Computed values

* hexagonal ZnTiO3, Al_Zn: HSE06 hybrid DFT (remark: further charges may be stable) zero phonon line (hole capture at charge 0) 4.08 eV, relaxation energy (hole capture at charge 0) 0.94 eV, mean phonon energy (hole capture at charge 0) 73 meV, lower bound on the Huang Rhys factor (hole capture at charge 0) 13.0, classical barrier to nonradiative capture (hole capture at charge 0) 2.61 eV, emission peak if radiative (hole capture at charge 0) 3.14 eV
* Ba2Nb2O7 in Cmc21, O vacancy, site 4a at 0 0.3 0.21: r2SCAN with HSE06 band edges (remark: further charges may be stable) zero phonon line (hole capture at charge +1) 3.53 eV, relaxation energy (hole capture at charge +1) 0.76 eV, mean phonon energy (hole capture at charge +1) 80 meV, lower bound on the Huang Rhys factor (hole capture at charge +1) 9.6, classical barrier to nonradiative capture (hole capture at charge +1) 2.50 eV, emission peak if radiative (hole capture at charge +1) 2.77 eV
* KAuS5 in Ibam, V_Au: r2SCAN with HSE06 band edges (remark: From another starting structure this defect rearranged the whole cell, so a lower form exists, its energies are upper limits, and its levels may be wrong) zero phonon line (electron capture at charge 0) 1.48 eV, relaxation energy (electron capture at charge 0) 0.72 eV, mean phonon energy (electron capture at charge 0) 17 meV, lower bound on the Huang Rhys factor (electron capture at charge 0) 43.0, classical barrier to nonradiative capture (electron capture at charge 0) 0.20 eV, emission peak if radiative (electron capture at charge 0) 0.76 eV
* cuspidine-type Pr4Ga2O9, Er_Pr, 4e site (0.47, 0.59, 0.19): r2SCAN with HSE06 band edges zero phonon line (electron capture at charge +1) 4.24 eV, relaxation energy (electron capture at charge +1) 1.26 eV, mean phonon energy (electron capture at charge +1) 45 meV, lower bound on the Huang Rhys factor (electron capture at charge +1) 28.2, classical barrier to nonradiative capture (electron capture at charge +1) 1.76 eV, emission peak if radiative (electron capture at charge +1) 2.98 eV
* K2LiAlP2 in Ibam, C_P: r2SCAN with HSE06 band edges zero phonon line (electron capture at charge 0) 1.53 eV, relaxation energy (electron capture at charge 0) 0.33 eV, mean phonon energy (electron capture at charge 0) 45 meV, emission peak if radiative (electron capture at charge 0) 1.20 eV
* BaThBr6 in Pmma, Se_Br, 4i site at (0.07, 0, 0.86): r2SCAN+rVV10 with HSE06 band edges zero phonon line (electron capture at charge 0) 2.34 eV, relaxation energy (electron capture at charge 0) 0.78 eV, mean phonon energy (electron capture at charge 0) 16 meV, lower bound on the Huang Rhys factor (electron capture at charge 0) 49.8, classical barrier to nonradiative capture (electron capture at charge 0) 0.78 eV, emission peak if radiative (electron capture at charge 0) 1.56 eV
* monoclinic Y2O3 in C2/m, V_O, 4i site at (0.03, 0, 0.66): r2SCAN with HSE06 band edges (remark: further charges may be stable) zero phonon line (hole capture at charge +1) 3.69 eV, mean phonon energy (hole capture at charge +1) 44 meV, emission peak if radiative (hole capture at charge +1) 2.33 eV
* c-In2O3, Cu_i: HSE06 hybrid DFT zero phonon line (hole capture at charge +1) 1.46 eV, relaxation energy (hole capture at charge +1) 1.05 eV, mean phonon energy (hole capture at charge +1) 47 meV, lower bound on the Huang Rhys factor (hole capture at charge +1) 22.2, classical barrier to nonradiative capture (hole capture at charge +1) 0.04 eV
* RbTi2Br9 in P2/c, Se_Br, 2f site at (0.5, 0.46, 0.25): r2SCAN+rVV10 with HSE06 band edges zero phonon line (hole capture at charge -1) 1.63 eV, relaxation energy (hole capture at charge -1) 0.55 eV, mean phonon energy (hole capture at charge -1) 33 meV, lower bound on the Huang Rhys factor (hole capture at charge -1) 16.9, classical barrier to nonradiative capture (hole capture at charge -1) 0.52 eV, emission peak if radiative (hole capture at charge -1) 1.07 eV
* MgZnSe2 in Cm, vanadium on the magnesium site, Wyck. 2a, frac. coords. 0.25 0 0.74: r2SCAN+rVV10 with HSE06 band edges zero phonon line (hole capture at charge 0) 1.73 eV, relaxation energy (hole capture at charge 0) 0.46 eV, mean phonon energy (hole capture at charge 0) 24 meV, lower bound on the Huang Rhys factor (hole capture at charge 0) 19.2, classical barrier to nonradiative capture (hole capture at charge 0) 0.87 eV, emission peak if radiative (hole capture at charge 0) 1.27 eV
* NaPO3NH3 in P63, C_O: r2SCAN with HSE06 band edges zero phonon line (electron capture at charge +1) 4.71 eV, relaxation energy (electron capture at charge +1) 1.41 eV, mean phonon energy (electron capture at charge +1) 111 meV, classical barrier to nonradiative capture (electron capture at charge +1) 1.92 eV, emission peak if radiative (electron capture at charge +1) 3.30 eV, emission width at 300 K (electron capture at charge +1) 0.95 eV
* LiTaO3 in Pnma, N on O's site, site 8d at 0.2 0.6 0.71: r2SCAN with HSE06 band edges zero phonon line (electron capture at charge 0) 2.43 eV, mean phonon energy (electron capture at charge 0) 61 meV
* ZnBe3Se4 in P-43m, V_Zn: r2SCAN with HSE06 band edges (remark: further charges may be stable) zero phonon line (electron capture at charge -1) 2.15 eV, relaxation energy (electron capture at charge -1) 0.29 eV, mean phonon energy (electron capture at charge -1) 53 meV, lower bound on the Huang Rhys factor (electron capture at charge -1) 5.5, classical barrier to nonradiative capture (electron capture at charge -1) 2.94 eV, emission peak if radiative (electron capture at charge -1) 1.86 eV
* dolomite-type BaTi(BO3)2 in R-3, interstitial Ti: r2SCAN with HSE06 band edges (remark: further charges may be stable; The perfect crystal gains by a distortion that a defect or a carrier set off in another calculation, so it is probably unstable at 0 K, and these numbers are for the undistorted form) zero phonon line (hole capture at charge +3) 2.52 eV, relaxation energy (hole capture at charge +3) 1.01 eV, mean phonon energy (hole capture at charge +3) 89 meV, lower bound on the Huang Rhys factor (hole capture at charge +3) 11.4, classical barrier to nonradiative capture (hole capture at charge +3) 0.56 eV, emission peak if radiative (hole capture at charge +3) 1.51 eV